## Pd2Pt3Cu3 (C2/m)
DFT (r2SCAN) results
volume of the unit cell: 223.2 Å³
number of atoms in the cell: 16

## Al7BN8 (Cm)
DFT (r2SCAN) results
volume of the unit cell (Z = 2): 313.9 Å³
volume per atom: 9.810 Å³